Computed values

Cs₂Cd₂Te₂S (space group C2/m) by DFT-HSE06 → calculated minimum direct energy gap 2.51 eV, calculated E_gap with SO coupling 2.33 eV
LaOI/ZrS₂ vdW heterojunction by r2SCAN+rVV10 with HSE06 band edges (remark: this method failed a lab check: barrier for holes) → valence band offset (ZrS₂ relative to LaOI) -0.00561 eV
Sc3Rh2Ga9 (space group Immm), (100) surface by DFT-r2SCAN → surface energy γ 1.39 J m⁻²
Sr2Ta2O7 (space group Cmcm), neutral Ta vacancy, site 4c at 0 0.16 0.25, Ta-rich by DFT-r2SCAN → unrelaxed defect formation energy 20.33 eV, change in net magnetic moment 1 Bohr magnetons
SrRhBi2 (space group P4/nmm) by r2SCAN+rVV10 → ΔHf -0.58 eV atom⁻¹
Cu₂CdGeS₃Se(010) surface (space group Cm), 11.7 Å thin film by DFT-HSE06 → average nearest-neighbor distance ⟨dNN⟩ 2.279 angstrom, slab thickness between the outermost nuclei 11.84 angstrom, shortest interatomic distance 2.134 angstrom
chalcopyrite AgAlSe2 (space group I-42d), +1% uniaxial strain along [100] by DFT-r2SCAN → lowest zone-center optical phonon frequency (negative if imaginary) 27.06 cm^-1, average high-frequency dielectric constant 6.097, static refractive index n(0) averaged over directions 2.469; vs experimental value: unstrained AgAlSe2 (chalcopyrite, I-42d): refractive index = 2.47
La₃MgPd₈ (space group R3m) by DFT-r2SCAN → reflectance (λ = 450 nm) 50 %, reflectance (λ = 550 nm) 49 %, reflectance (λ = 633 nm) 54 %, reflectance (λ = 650 nm) 56 %
KLiO (space group Cmce) by DFT-r2SCAN → mean atomic volume 14.5 Å³ per atom
Sm₂SCl₄ (space group C2/c) by DFT-r2SCAN → single-crystal elastic constant C46 5.6 GPa
tetragonal CuInS₂(110)/cubic ZnSe(110) heterojunction by r2SCAN+rVV10 with dielectric-dependent hybrid r2SCAN band edges → valence band offset (CuInS₂ relative to ZnSe) 0.71 eV
KHgRhCl₆ (space group P-31c) by r2SCAN+rVV10 → electric field gradient Vzz at Cl 16.5 ×10²¹ V/m², Cl quadrupolar asymmetry parameter ηQ 0.85, Cl quadrupolar coupling constant CQ (absolute value) 32.7 MHz, highest Cl NQR frequency 18.2 MHz
Sr₄SbAsO (space group I4mm), Ho-on-Sr substitution, Wyckoff site 4b, x = 0, y = 0.5, z = 0.16, growth conditions minimizing the defect formation energy by r2SCAN+rVV10 with HSE06 band edges (remark: further charges may be stable) → defect formation energy E^f for a mid-gap Fermi level 0.05 eV
TaI₂Cl₂ (space group Immm), missing I atom, on the 4j site with fractional coordinates 0.5, 0, 0.19 by r2SCAN+rVV10 with HSE06 band edges (remark: further charges may be stable) → luminescence band width at 300 K for capture of a hole by the defect with charge 0 0.23 eV
Fe₂V₃O₈ (space group Cmc2₁) by r2SCAN+U → net magnetic moment μ 0.00 μB per atom
cubic Na(110) on top of orthorhombic CdUO₄(010) by r2SCAN+rVV10 → shortest distance across the interface 2.21 angstrom, interfacial dipole energy -1.99 eV
Hg₂BeTe₃ (space group Cmc2₁), Hg self-interstitial, at the chemical potential limit most favorable to the defect by r2SCAN+rVV10 with HSE06 band edges → defect formation energy at the valence band maximum (q = +2) 0.85 eV, defect formation energy at the valence band maximum (q = 0) 1.56 eV, defect formation energy at the valence band maximum (q = -1) 3.33 eV, defect formation energy at the valence band maximum (q = -2) 4.43 eV
Ba₇Ca₅ (space group Cmmm) by DFT-r2SCAN → single-crystal elastic constant C44 12.1 GPa, single-crystal elastic constant C55 11.8 GPa, single-crystal elastic constant C66 8.9 GPa
ordered Cs₀.₅Rb₀.₅SrAs (space group P4mm) by r2SCAN+rVV10 → effective hole mass parallel to the ab plane 1.3 mₑ, m*h,∥c 0.53 mₑ
ZrRh₃ (space group Pm-3m), lattice fixed to that of TiRh₃ by DFT-HSE06 → calculated energy band gap 0.00 eV
K₂MnNb₆Cl₁₈ (space group R-3), temp. 300 K by r2SCAN+U → cubic force at classical thermal amplitudes (% of harmonic) 16, 4ph percentage of the scattering rate of heat-carrying modes 19, percentage of κ_lat carried by phonon coherences 28
ordered ZnTe₀.₂₅Se₀.₅S₀.₂₅ (space group I-42m), temp. 300 K by DFT-r2SCAN → upper cut-off frequency enclosing 50% of the integrated spectral thermal conductivity κ(ω) for 100 nm grains 54 cm^-1, upper cut-off frequency enclosing 90% of the integrated spectral thermal conductivity κ(ω) for 100 nm grains 123 cm^-1
CaCuN (space group P4₂/mmc) by r2SCAN+SOC (remark: The undoped crystal's own electrons and holes change the coefficient by 10 μV/K or more up to 10¹⁹ per cm³ at 600 K and up to 10²⁰ at 900 K, and the second set's often at heavier doping and lower temperature too. Those values, of which some even have their sign reversed, hang on the gap, and on giving electrons and holes the same relaxation time. r2SCAN usually makes a gap too narrow. HSE06 gives these bands a gap of 1.36 eV) → intrinsic electrical conductivity divided by the relaxation time at 300 K 0.00059 ×10¹⁸ per Ω m s, intrinsic electrical conductivity divided by the relaxation time at 600 K 0.21 ×10¹⁸ per Ω m s, intrinsic electrical conductivity divided by the relaxation time at 900 K 1.9 ×10¹⁸ per Ω m s
Y3Pd2Al9 (space group Immm) by DFT-r2SCAN → real relative permittivity (n² − k²) at 633 nm 1.4, ε2 at 633 nm 27